According to PBEsol+SOC, Cu3Co4Fe in Pmmm (remark: another spin order may be lower) has a total spin moment of 9.09 μB/formula unit.
At the r2SCAN+rVV10 level, AmTe2O5Br in I4/mmm shows a net magnetic moment of 0.00 μB/formula unit.
According to r2SCAN+U, Ta4MnBa3O15 in P4/mbm has a magnetic moment of 0.00 μB/formula unit.
At the r²SCAN level, V24Bi7AsO72 in C2 shows a magnetic moment of 0.00 μB/formula unit.